compound & space group & system & functional & proportion of states on the magnetic ions at the poorer edge of the DMFT band gap, defined as 0 if the gap is absent or set by a broad band [%] & electronic heat capacity coefficient by DMFT [mJ/(mol K²)] \\
\hline
trigonal Ti$_{3}$TaIn$_{2}$N$_{2}$ & P3m1 & - & PBEsol+DMFT at 600 K with a fixed double counting & 0.00 & 12.24 \\
rhombohedral Hf$_{2}$Mn$_{3}$SiH$_{3}$ & R3m & double counting: fixed, bands: r2scan, kelvin: 600 & r2SCAN+DMFT at 600 K with a fixed double counting & 0.00 & 70.2 \\
monoclinic YTh$_{3}$Cr$_{8}$Al$_{6}$C$_{6}$ & Cm & double counting: fixed, bands: pbesol, kelvin: 600 & PBEsol+DMFT at 600 K with a fixed double counting & 0.00 & 98 \\
cubic Ti$_{2}$Co$_{3}$CuAl$_{2}$ & Pn$\bar{3}$m & double counting: fixed, bands: pbesol, kelvin: 600 & PBEsol+DMFT at 600 K with a fixed double counting & 0.00 & 30.4 \\
fluorite-type NiSi$_{2}$ & - & - & r2SCAN+DMFT at 600 K with a fixed double counting & 0.00 & 1.89 \\
NiSbAs & P213 & double counting: fixed, bands: r2scan, kelvin: 600 & r2SCAN+DMFT at 600 K with a fixed double counting & 0.00 & 2.07 \\
rhombohedral Zr$_{2}$Co$_{2}$NiCuAl$_{2}$ & R3m & double counting: fixed, bands: r2scan, kelvin: 600 & r2SCAN+DMFT at 600 K with a fixed double counting & 0.00 & 29.6 \\
FeInSn & Fddd & - & r2SCAN+DMFT at 600 K with a fixed double counting & 0.00 & 56.1 \\
Ti2Ge & I4/mcm & double counting: fixed, bands: pbesol, kelvin: 600 & PBEsol+DMFT at 600 K with a fixed double counting & 0.00 & 4.44 \\
Co3NiAlSi3 & P1 & double counting: fixed, bands: r2scan, kelvin: 600 & r2SCAN+DMFT at 600 K with a fixed double counting & 0.00 & 3.2 \\
V3CSb & Cmcm & - & PBEsol+DMFT at 600 K with a fixed double counting & 0.00 & 15.20 \\
tetragonal Hf$_{5}$Co$_{8}$Rh$_{2}$In$_{5}$ & I4/m & double counting: fixed, bands: r2scan, kelvin: 600 & r2SCAN+DMFT at 600 K with a fixed double counting & 0.00 & 110 \\
orthorhombic Y$_{3}$Ni$_{3}$Ga$_{8}$ & Immm & double counting: fixed, bands: r2scan, kelvin: 600 & r2SCAN+DMFT at 600 K with a fixed double counting & 0.00 & 14.6 \\
Co21Ga2B6 & Fm-3m & - & PBEsol+DMFT at 600 K with a fixed double counting & 0.00 & 216.3 \\
trigonal Mn$_{2}$NiAl$_{3}$ & P$\bar{3}$m1 & double counting: fixed, bands: r2scan, kelvin: 600 & r2SCAN+DMFT at 600 K with a fixed double counting & 0.00 & 97.2 \\
orthorhombic Ti$_{2}$Zn$_{2}$In & Cmmm & - & PBEsol+DMFT at 600 K with a fixed double counting & 0.00 & 11.10 \\